According to DFT (r2SCAN), GaAl$_{2}$As$_{3}$ (space group P3m1) ((10$\bar{1}$0) plane strained biaxially by -1%) has a lowest zone-centre optic mode frequency (negative when imaginary) of 57.15 cm^-1, a Tr(κ$_{L}$)/3 at 300 K of 48.06 W m-1 K-1, a κ$_{L}$ perpendicular to c at 300 K of 53.11 W m-1 K-1, a κ$_{ph}$ ∥ c at 300 K of 37.98 W m-1 K-1 and a lattice thermal conductivity (κ$_{xx}$ + κ$_{yy}$ + κ$_{zz}$)/3 at 300 K with one isotope per element of 48.65 W m-1 K-1.

At the r²SCAN+rVV10 level, Zn$_{2}$InNbN$_{4}$ (102) (space group I$\bar{4}$2m) shows a surface energy γ of 1.9 J m-2.

According to DFT (r2SCAN), Li$_{3}$SrCrN$_{3}$ (space group R$\bar{3}$) has an E_above_hull of 12 meV per atom, a cohesive energy of the solid of 3.87 eV atom⁻¹ and a volumetric mass density of 3.64 g/cm³.

At the r²SCAN+rVV10 level, Cu$_{2}$ZnGeTe$_{4}$ (space group I$\bar{4}$) shows a Ge 4p orbital occupancy per atom of 2.4, a Te 5s orbital occupancy per atom of 1.8, a centroid of the occupied Te 5s PDOS (E$_{F}$ = 0) of -11.94 eV, a Te 5p orbital occupancy per atom of 4.6 and a centroid of the occupied Te 5p PDOS (E$_{F}$ = 0) of -3.46 eV.

At the DFT (PBEsol) level, TiCo5 (space group Cmmm) (on the lattice of TiIr5) (remark: doubtful) shows a calculated energy gap of 0.0 eV.

At the DFT (r2SCAN) level, ordered CuGa$_{0.5}$Al$_{0.5}$S$_{2}$ (space group I$\bar{4}$) shows a conduction-band effective mass of 0.24 m₀.

According to DFT (r2SCAN), Sc5Mg4Co2 (space group Pbam) has a Sc 3d orbital occupancy per atom of 2.0, a centroid of the occupied Sc 3d PDOS (E$_{F}$ = 0) of -1.23 eV, a Co 3d orbital occupancy per atom of 8.0 and a centroid of the occupied Co 3d PDOS (E$_{F}$ = 0) of -1.75 eV.

According to r²SCAN+rVV10 shifted to the HSE06 gap, Tl3SmAc2Se6 (space group C2/m) (remark: 4f levels left out) has a calculated absorption edge offset above E$_{g}$ of 0.68 eV, a photon energy hν at the 10 per micron onset of direct absorption of 3.50 eV, an α$_{dir}$(589 nm) of 0.00 per μm and an ideal PCE at 0.5 μm absorber thickness (direct transitions only) of 7.3 %.

According to DFT (r2SCAN), YSc$_{2}$MgO (space group P4/mmm) has a magnitude of the O quadrupole coupling constant of 0.511 MHz and a maximum oxygen nuclear quadrupole resonance (NQR) frequency of 0.153 MHz.

At the r²SCAN+rVV10 level, NbSe$_{2}$Cl$_{2}$ (space group P$\bar{1}$) shows a r.m.s. amplitude of vibration of chlorine parallel to the a axis at 298 K of 0.103 angstrom, a b-axis RMS displacement of Cl at 298 K of 0.104 angstrom and a root-mean-square displacement of chlorine along the c axis at 298 K of 0.122 angstrom.

According to DFT (r2SCAN), Nb$_{2}$Ru$_{3}$Pd$_{3}$ (space group Pmmm) has a calculated energy gap of 0.0 eV.

According to DFT (r2SCAN), YSc$_{5}$In$_{6}$ (123) (space group Immm) (terminated by YSc$_{5}$In$_{6}$ over YSc$_{5}$In$_{6}$) has a workfunction of 3.9 eV.